Crystal; Space group; System; Method; Remark; Result
Ba2SrWO6; C2/m; antisite W on the Sr sublattice (WSr); r2SCAN with HSE06 band edges; further charges may be stable; emission FWHM at room temperature for electron capture in charge state +5 0.39 eV
wakefieldite (YVO4); -; N substituting for O (N_O); r2SCAN with HSE06 band edges; further charges may be stable; full width at half maximum of the emission band at room temperature for hole capture at charge -1 0.64 eV
AgBiP2Se6; R-3; I on Se's site, site 18f at 0.0 0.37 0.63; r2SCAN+rVV10 with HSE06 band edges; further charges may be stable; full width at half maximum of the emission band at room temperature for hole capture at charge -1 0.37 eV
diopside-type CaMgGe2O6; -; Mn substituting for Mg (MnMg); r2SCAN with HSE06 band edges; -; full width at half maximum of the emission band at room temperature for hole capture at charge 0 0.71 eV
Li8PbO6; R-3; antisite Pb on the Li sublattice (PbLi), site 6c at 0 0 0.35; r2SCAN with HSE06 band edges; further charges may be stable; emission FWHM at room temperature for electron capture in charge state +2 0.63 eV
In3GaO6; Ia-3; Co on Ga's site; r2SCAN with HSE06 band edges; -; emission FWHM at room temperature for electron capture in charge state +1 0.48 eV
barium tetragermanate-type BaSi4O9; P321; Al substituting for Si (AlSi), site 1a at 0 0 0; r2SCAN with HSE06 band edges; -; emission FWHM at room temperature for electron capture in charge state 0 0.85 eV
CaS3O10; P21/c; Ca vacancy (VCa); r2SCAN with HSE06 band edges; further charges may be stable; emission FWHM at room temperature for electron capture in charge state -1 0.90 eV
rutile SnO2; P42/mnm; Ru on Sn's site; HSE06 hybrid DFT; further charges may be stable; emission FWHM at room temperature for electron capture in charge state +1 0.56 eV
Ca3AsCl3; Pm-3m; Ca vacancy (VCa); r2SCAN+rVV10 with HSE06 band edges; further charges may be stable; emission FWHM at room temperature for electron capture in charge state -1 0.38 eV
Al2O3; Pna21; Gd on Al's site, site 4a at 0.17 0.03 0; r2SCAN with HSE06 band edges; -; emission FWHM at room temperature for electron capture in charge state +1 0.83 eV
Ba2TiSnO6; Fm-3m; antisite Ti on the Sn sublattice (TiSn); r2SCAN with HSE06 band edges; further charges may be stable; full width at half maximum of the emission band at room temperature for hole capture at charge -1 0.50 eV
Hf2N2S; Immm; antisite N on the S sublattice (NS); r2SCAN with HSE06 band edges; -; emission FWHM at room temperature for electron capture in charge state 0 0.49 eV
Na14Mg2Te9; P-3; Mg vacancy (VMg); r2SCAN+rVV10 with HSE06 band edges; further charges may be stable; emission FWHM at room temperature for electron capture in charge state -1 0.39 eV
RbPaS3; Pm-3m; S vacancy (VS); r2SCAN+rVV10 with HSE06 band edges; further charges may be stable; full width at half maximum of the emission band at room temperature for hole capture at charge +1 0.31 eV
Mg2P2Se6; R-3; Cl substituting for Se (ClSe); r2SCAN+rVV10 with HSE06 band edges; -; emission FWHM at room temperature for electron capture in charge state 0 0.47 eV